First-principles data

YRuSiH in P4/nmm, wavelength: 633, thickness: 10 by r2SCAN, from the optical spectrum → intraband plasma energy ħω_p 3.45 eV
Lu2NiSn6 in Cmmm by r2SCAN, from the optical spectrum → intraband plasma energy ħω_p 4.78 eV
Ta₂SbS₄ in P3̄m1 by r2SCAN+rVV10, from the optical spectrum → intraband plasma energy ħω_p 4.47 eV
LuCd₂ in P6/mmm, wavelength: 550, thickness: 10 by r2SCAN+rVV10, from the optical spectrum → intraband plasma energy ħω_p 6.11 eV
Ba₂Cd in I4/mmm, wavelength: 633, thickness: 10 by r2SCAN, from the optical spectrum → intraband plasma energy ħω_p 3.49 eV
FeSi₂ in P4/mmm by r2SCAN, from the optical spectrum → intraband plasma energy ħω_p 2.76 eV
Ca₄ZrPt₂Ag₂ in I4/mmm, wavelength: 633, thickness: 10 by PBEsol, from the optical spectrum → intraband plasma energy ħω_p 3.93 eV
Sc2Sn7 in Immm by r2SCAN, from the optical spectrum → intraband plasma energy ħω_p 5.04 eV
YRhSi in Pnma by r2SCAN, from the optical spectrum → intraband plasma energy ħω_p 2.98 eV
C11b NbSi₂ by r2SCAN+rVV10, from the optical spectrum → intraband plasma energy ħω_p 5.48 eV [experiment: NbSi2 (P6222): plasma energy 2.3 eV (optical)]
Sc₃HfC₂ in R3̄m by r2SCAN, from the optical spectrum → intraband plasma energy ħω_p 2.67 eV
Na8OF3 in R-3m by r2SCAN+rVV10, from the optical spectrum → intraband plasma energy ħω_p 3.20 eV
Dy₂Sc₃S₆ in P3̄1c by r2SCAN, from the optical spectrum → intraband plasma energy ħω_p 2.35 eV
Lu2B in P-3m1 by r2SCAN, from the optical spectrum → intraband plasma energy ħω_p 2.81 eV
CaMg₄Pd in Cmcm by r2SCAN, from the optical spectrum → intraband plasma energy ħω_p 5.27 eV
CsCu₃S₃ in P6̄2m by r2SCAN+rVV10, from the optical spectrum → intraband plasma energy ħω_p 3.50 eV
CaY2C6 in C2/m by r2SCAN, from the optical spectrum → intraband plasma energy ħω_p 4.77 eV
BaPtSn₃ in Pm3̄m by r2SCAN, from the optical spectrum → intraband plasma energy ħω_p 4.55 eV
CaZnGa in P6̄m2, wavelength: 350, thickness: 10 by PBEsol, from the optical spectrum → intraband plasma energy ħω_p 5.52 eV
Sr₂GaSiC₆ in P6̄m2, wavelength: 800, thickness: 10 by PBEsol, from the optical spectrum → intraband plasma energy ħω_p 4.19 eV
AcGaO in R3̄m by r2SCAN+rVV10, from the optical spectrum → intraband plasma energy ħω_p 2.48 eV
Sr₂Pd in Pnma by r2SCAN, from the optical spectrum → intraband plasma energy ħω_p 2.18 eV
Y₂Pd₂Pb in P4/mbm, wavelength: 633, thickness: 10 by PBE, from the optical spectrum → intraband plasma energy ħω_p 4.15 eV
Cs₂Au in Fm3̄m by r2SCAN, from the optical spectrum → intraband plasma energy ħω_p 2.05 eV
Ca₂GaSiC₆ in P6̄m2 by r2SCAN, from the optical spectrum → intraband plasma energy ħω_p 4.33 eV
SrPd₂Si₂ in I4/mmm, wavelength: 633, thickness: 10 by PBE, from the optical spectrum → intraband plasma energy ħω_p 5.21 eV
SrCdBi₂ in I4/mmm by r2SCAN+rVV10, from the optical spectrum → intraband plasma energy ħω_p 4.30 eV
ZrBe2 in P6/mmm by r2SCAN+rVV10, from the optical spectrum → intraband plasma energy ħω_p 4.95 eV
YAl2 in P63/mmc, wavelength: 633, thickness: 10 by PBEsol, from the optical spectrum → intraband plasma energy ħω_p 3.75 eV
BaIn2Se in P4/mmm by r2SCAN+rVV10, from the optical spectrum → intraband plasma energy ħω_p 4.70 eV
HgTaS₂ in Pbcm, wavelength: 1016, thickness: 10 by r2SCAN, from the optical spectrum → intraband plasma energy ħω_p 3.35 eV
Nb2CS2 in R-3m by r2SCAN, from the optical spectrum → intraband plasma energy ħω_p 2.17 eV